First-principles data

HSE06 gives celestine (SrSO<sub>4</sub>) a calculated band gap of 8.09 eV. r2SCAN+rVV10 predicts that C<sub>3</sub>H<sub>5</sub>Cl<sub>3</sub>MnN<sub>2</sub> [C2/c] has an incompressibility of 18 GPa. r2SCAN gives SrIrIn<sub>2</sub> [Cmcm] an incompressibility of 61 GPa. LAK gives NbTa<sub>2</sub>Mo<sub>6</sub> [P-31m] a cell volume per atom of 17.1 Å³/atom. r2SCAN+rVV10 gives C10H8Br2CuI2N2 [C2/c] a distance to the convex hull of 301 meV per atom, a cohesive energy (E<sub>coh</sub>) of 4.62 eV atom⁻¹, a ρ<sub>calc</sub> of 2.89 g/cc and a formation enthalpy with spin-orbit coupling of -0.005 eV atom⁻¹. r2SCAN+rVV10 predicts that C<sub>22</sub>H<sub>26</sub>Br<sub>2</sub>N<sub>2</sub>O<sub>2</sub> [P-1] has a splitting of the top two valence bands of 0.19 eV. r2SCAN gives La<sub>2</sub>Rh<sub>4</sub>ZnGe<sub>3</sub> [P-4m2] a real permittivity ε′ at 633 nm of 0.31 and an imaginary part of the relative permittivity at 633 nm of 17. r2SCAN+U gives CuMn<sub>2</sub>CrO<sub>6</sub> [P1] (absolute temperature 300 K) a cubic anharmonicity of the forces at classical thermal amplitudes as a percentage of the harmonic term of 14, a percentage contribution of four-phonon processes to the scattering of heat-carrying phonons of 4 and a Wigner coherence term as a percentage of total κ<sub>L</sub> of 2.